- PtIn₂ (No. 12): r2SCAN D(EF) 0.33 per eV per atom
- Sc₂Co₂Ga (No. 71): r2SCAN D(EF) 0.57 per eV per atom
- Fe₂Co₃Ga (No. 164): r2SCAN D(EF) 0.19 per eV per atom
- KInH (No. 166): r2SCAN+rVV10 D(EF) 0.013 per eV per atom
- TiCu₂Zn₂ (No. 71): r2SCAN D(EF) 0.46 per eV per atom
- ScRhGe (No. 129): r2SCAN D(EF) 0.42 per eV per atom
- Sc₃Zr₂TaN₆ (No. 12): r2SCAN D(EF) 0.27 per eV per atom
- Ni3Sn2 (R-3m): r2SCAN D(EF) 0.56 per eV per atom
- Ni2S3 (R-3): r2SCAN D(EF) 0.31 per eV per atom
- Ba₂Pt₃Sn₅ (No. 72): r2SCAN D(EF) 0.37 per eV per atom
- Zr₂O (No. 164): r2SCAN D(EF) 0.28 per eV per atom
- Y2Pd5Ag (I4/mmm): r2SCAN D(EF) 0.18 per eV per atom